DFT results

K3PoF [#221] by r2SCAN+rVV10 -> ⟨q_Bader⟩(K) 0.79 e, ⟨q_Bader⟩(Po) -1.49 e, ⟨q_Bader⟩(F) -0.88 e
AgMn3(CO3)4 [R32] by r2SCAN+U -> calculated density 3.94 g/cm³
GaBP2 [#115], uniaxial strain ε = +0.5% along [001] by GGA-PBEsol -> lowest zone-centre optic mode frequency (negative when imaginary) 161.6 1/cm, orientation-averaged phonon thermal conductivity at room temperature 78.26 W m⁻¹ K⁻¹, κ_L (⊥ c, 300 K) 86.25 W m⁻¹ K⁻¹, c-axis κ_lat at room temperature 62.29 W m⁻¹ K⁻¹, isotropic average of the lattice thermal conductivity tensor at room temperature in the absence of isotopic disorder 85.55 W m⁻¹ K⁻¹
IGZO [#10], substitutional Hf impurity at the In site adjacent to a vacancy on the Zn sublattice, ordered mixed crystal by r²SCAN -> metastable (-/0) level relative to the valence band maximum 0.22 eV
monolayer Mg(OH)2 stacked on monolayer Mo0.75W0.25Se2 by r2SCAN+rVV10 -> interlayer adhesion energy 14.1 meV Å⁻², interlayer distance 2.68 Å, interface dipole -0.115 eV
K3Ce2ZrSe6 [C2/m] by r2SCAN+rVV10 -> electron effective mass at 17° from [10−1] 0.65 mₑ, effective electron mass in the b direction 1.0 mₑ, electron effective mass at 12° from [101] 1.1 mₑ
WHfSi [#62] by r²SCAN (remark: metallic, and in good metals electrons carry most of the heat) -> Pugh's ratio B/G 1.76, longitudinal sound velocity v_L 5.30 km s⁻¹, shear-wave speed c_s 3.01 km s⁻¹, average sound velocity 3.35 km s⁻¹, θ_D 392 K, theoretical minimum κ_L 0.98 W m⁻¹ K⁻¹
V4LaSr3O12 [#87] by r2SCAN+U -> V_zz(La) 10.5 ×10²¹ V/m², asymmetry parameter of the electric field gradient at La 0.01, absolute value of eQV_zz/h at the lanthanum nucleus 52.5 MHz, frequency of the uppermost La NQR line 11.3 MHz, V_zz(V) 2.93 ×10²¹ V/m², asymmetry parameter of the electric field gradient at V 0.74
Mo6W3VNb2 [#71] by r²SCAN -> calculated band gap including spin-orbit coupling 0.00 eV
VTl3Na3Cl8 [#166] by r2SCAN+SOC -> spin magnetization 0.09 T
BiSrBa2O5 [#36] by r²SCAN -> minimum Bi–O interatomic distance 2.08 Å, minimum Sr–O interatomic distance 2.43 Å, minimum Ba–O interatomic distance 2.54 Å
TlRb4H5 [#166] by HSEsol -> calculated minimum vertical band gap 2.380 eV